formula; symmetry; functional; result
AgAu3Y2Zn4; P-4m2; r2SCAN; "Zn 3d orbital occupancy per atom 10; occupied Zn 3d band center relative to the Fermi level -7.57 eV"
Pd4TaTi; P4/mmm; r2SCAN; "Ti 3d orbital occupancy per atom 2.7; occupied Ti 3d band center relative to the Fermi level -2.08 eV; Ta 5d orbital occupancy per atom 3.7; occupied Ta 5d band center relative to the Fermi level -3.17 eV; Pd 4d orbital occupancy per atom 9.2; occupied Pd 4d band center relative to the Fermi level -3.48 eV"
C15H17FN2O5; P21; r2SCAN+rVV10; "C 2p orbital occupancy per atom 2.7; occupied C 2p band centre relative to the VBM -5.09 eV; H 1s orbital occupancy per atom 0.7; occupied H 1s band centre relative to the VBM -5.30 eV; O 2p orbital occupancy per atom 4.4; occupied O 2p band centre relative to the VBM -4.03 eV"
Bi4O4Se3; Amm2; r2SCAN; "Bi 6s orbital occupancy per atom 1.8; occupied Bi 6s band centre relative to the VBM -10.05 eV; Bi 6p orbital occupancy per atom 1.5; occupied Bi 6p band centre relative to the VBM -4.70 eV; O 2p orbital occupancy per atom 5.0; occupied O 2p band centre relative to the VBM -4.18 eV"
F8RbSn2V; P-1; r2SCAN+U+rVV10; "Rb 4p orbital occupancy per atom 6.0; occupied Rb 4p band centre relative to the VBM -9.82 eV; Sn 5s orbital occupancy per atom 1.7; occupied Sn 5s band centre relative to the VBM -3.91 eV; Sn 5p orbital occupancy per atom 0.9; occupied Sn 5p band centre relative to the VBM -4.21 eV"
B2LuOs; Pnma; r2SCAN; "Lu 5d orbital occupancy per atom 2.2; occupied Lu 5d band center relative to the Fermi level -3.42 eV; Lu 4f orbital occupancy per atom 14; occupied Lu 4f band center relative to the Fermi level -4.20 eV; Os 5d orbital occupancy per atom 6.7; occupied Os 5d band center relative to the Fermi level -3.41 eV"
Ag8BaTe6; R-3; r2SCAN+rVV10; "Te 5p orbital occupancy per atom 4.7; occupied Te 5p band center relative to the Fermi level -2.19 eV"
Rb3Y2NpSe6; C2/m; r2SCAN+rVV10; "Rb 4p orbital occupancy per atom 6.0; occupied Rb 4p band centre relative to the VBM -11.55 eV; Y 4d orbital occupancy per atom 1.7; Np 6d orbital occupancy per atom 1.9; Np 5f orbital occupancy per atom 4.2; occupied Np 5f band centre relative to the VBM -0.32 eV"
Ni3P4PtY2; P-4m2; r2SCAN; "P 3p orbital occupancy per atom 3.7; occupied P 3p band center relative to the Fermi level -5.07 eV"
Br3INb; Immm; r2SCAN+rVV10; "Nb 4d orbital occupancy per atom 3.9; I 5p orbital occupancy per atom 5.2; occupied I 5p band centre relative to the VBM -1.71 eV; Br 4p orbital occupancy per atom 5.2; occupied Br 4p band centre relative to the VBM -2.71 eV"
C10H16N2O3S4; C2/c; r2SCAN+rVV10; "C 2p orbital occupancy per atom 2.8; occupied C 2p band centre relative to the VBM -5.46 eV; H 1s orbital occupancy per atom 0.6; occupied H 1s band centre relative to the VBM -5.92 eV; O 2p orbital occupancy per atom 4.7; occupied O 2p band centre relative to the VBM -5.43 eV"
Zr12Zn3Al; P4/mmm; r2SCAN; "Zr 4d orbital occupancy per atom 3.2; occupied Zr 4d band center relative to the Fermi level -1.38 eV; Zn 3d orbital occupancy per atom 9.9; occupied Zn 3d band center relative to the Fermi level -6.76 eV; Al 3p orbital occupancy per atom 2.5; occupied Al 3p band center relative to the Fermi level -2.17 eV"
IrPtRhTa; Pmmm; r2SCAN; "Pt 5d orbital occupancy per atom 8.8; occupied Pt 5d band center relative to the Fermi level -4.52 eV"
Cs3CePu2S6; C2/m; r2SCAN+rVV10; "Cs 5p orbital occupancy per atom 5.9; occupied Cs 5p band centre relative to the VBM -9.70 eV; Ce 5d orbital occupancy per atom 1.7; Ce 4f orbital occupancy per atom 1.2; occupied Ce 4f band centre relative to the VBM -0.26 eV; Pu 6d orbital occupancy per atom 2.0"
CdLiNp2O8; Cmm2; r2SCAN+U; "O 2p orbital occupancy per atom 4.5; occupied O 2p band centre relative to the VBM -2.45 eV"
MnAu4In; P4/mmm; r2SCAN; "Mn 3d orbital occupancy per atom 5.4; occupied Mn 3d band center relative to the Fermi level -3.48 eV; Au 5d orbital occupancy per atom 9.7; occupied Au 5d band center relative to the Fermi level -4.78 eV; In 5s orbital occupancy per atom 1.3; occupied In 5s band center relative to the Fermi level -6.20 eV"
La5O12Pt2; C2/m; r2SCAN; "La 5d orbital occupancy per atom 1.1; occupied La 5d band center relative to the Fermi level -2.49 eV; La 4f orbital occupancy per atom 0.2; occupied La 4f band center relative to the Fermi level -1.63 eV; Pt 5d orbital occupancy per atom 7.5; occupied Pt 5d band center relative to the Fermi level -4.19 eV"
CrRuSb6; C2/m; r2SCAN+rVV10; "Cr 3d orbital occupancy per atom 5.0; occupied Cr 3d band center relative to the Fermi level -1.62 eV; Ru 4d orbital occupancy per atom 7.6; occupied Ru 4d band center relative to the Fermi level -1.79 eV; Sb 5s orbital occupancy per atom 1.7; occupied Sb 5s band center relative to the Fermi level -8.93 eV"
K4P2Se6·4H2O; Cmce; r2SCAN; "O 2p orbital occupancy per atom 5.0; occupied O 2p band centre relative to the VBM -5.33 eV; Se 4p orbital occupancy per atom 4.6; occupied Se 4p band centre relative to the VBM -1.44 eV"
C17H13F5N2O2; P-1; r2SCAN+rVV10; "N 2p orbital occupancy per atom 3.7; occupied N 2p band centre relative to the VBM -5.65 eV; F 2p orbital occupancy per atom 5.2; occupied F 2p band centre relative to the VBM -6.58 eV"
Rb2SnTe4Zn2; C2/m; r2SCAN+rVV10; "Rb 4p orbital occupancy per atom 6.0; occupied Rb 4p band centre relative to the VBM -11.91 eV; Zn 3d orbital occupancy per atom 10; occupied Zn 3d band centre relative to the VBM -7.48 eV; Sn 5s orbital occupancy per atom 1.9; occupied Sn 5s band centre relative to the VBM -5.72 eV"
LuO3Sc; P6_3/mmc; r2SCAN; "Lu 5d orbital occupancy per atom 1.2; occupied Lu 5d band centre relative to the VBM -2.66 eV; Lu 4f orbital occupancy per atom 14; occupied Lu 4f band centre relative to the VBM -1.82 eV; Sc 3d orbital occupancy per atom 1.2; occupied Sc 3d band centre relative to the VBM -2.96 eV"
B5KO9Pb; P2_1/c; r2SCAN; "B 2p orbital occupancy per atom 1.1; occupied B 2p band centre relative to the VBM -5.31 eV; O 2p orbital occupancy per atom 4.9; occupied O 2p band centre relative to the VBM -3.20 eV"
Cs2Se5Th2; Cmce; r2SCAN+rVV10; "Cs 5p orbital occupancy per atom 6.0; occupied Cs 5p band centre relative to the VBM -8.33 eV; Th 6d orbital occupancy per atom 2.3; Th 5f orbital occupancy per atom 0.6; occupied Th 5f band centre relative to the VBM -1.44 eV; Se 4p orbital occupancy per atom 4.7"
B2Br15Tb10; P-1; r2SCAN+rVV10; "Tb 5d orbital occupancy per atom 1.9; occupied Tb 5d band center relative to the Fermi level -3.20 eV; B 2p orbital occupancy per atom 2.6; occupied B 2p band center relative to the Fermi level -1.61 eV; Br 4p orbital occupancy per atom 5.3; occupied Br 4p band center relative to the Fermi level -5.28 eV"
PdSn2Sr; Cmcm; r2SCAN; "Pd 4d orbital occupancy per atom 9.4; occupied Pd 4d band center relative to the Fermi level -3.33 eV; Sn 5s orbital occupancy per atom 1.5; occupied Sn 5s band center relative to the Fermi level -7.44 eV; Sn 5p orbital occupancy per atom 3.0; occupied Sn 5p band center relative to the Fermi level -2.55 eV"
AgCrIrO6; P-31c; r2SCAN; "O 2p orbital occupancy per atom 4.8; occupied O 2p band center relative to the Fermi level -4.01 eV"
Ba2F2Mn2OSe2; I4/mmm; r2SCAN; "Ba 5p orbital occupancy per atom 6.0; occupied Ba 5p band centre relative to the VBM -12.86 eV; Mn 3d orbital occupancy per atom 5.3; occupied Mn 3d band centre relative to the VBM -3.05 eV; O 2p orbital occupancy per atom 5.2; occupied O 2p band centre relative to the VBM -4.21 eV"
AlAs2Rb2Tl; Ibam; r2SCAN+rVV10; "As 4s orbital occupancy per atom 1.6; occupied As 4s band centre relative to the VBM -10.10 eV; As 4p orbital occupancy per atom 4.1; occupied As 4p band centre relative to the VBM -2.09 eV"
C9H16B10O; P-1; r2SCAN+rVV10; "O 2p orbital occupancy per atom 4.6; occupied O 2p band centre relative to the VBM -5.02 eV"
Ba2CeO6Ta; C2/m; r2SCAN+U; "Ba 5p orbital occupancy per atom 5.9; occupied Ba 5p band centre relative to the VBM -13.75 eV; Ce 5d orbital occupancy per atom 1.2; occupied Ce 5d band centre relative to the VBM -5.16 eV; Ce 4f orbital occupancy per atom 1.3; occupied Ce 4f band centre relative to the VBM -0.50 eV"
IrPt2Rh3; P4/mmm; r2SCAN; "Rh 4d orbital occupancy per atom 8.2; occupied Rh 4d band center relative to the Fermi level -3.03 eV; Ir 5d orbital occupancy per atom 7.7; occupied Ir 5d band center relative to the Fermi level -3.94 eV; Pt 5d orbital occupancy per atom 8.9; occupied Pt 5d band center relative to the Fermi level -3.77 eV"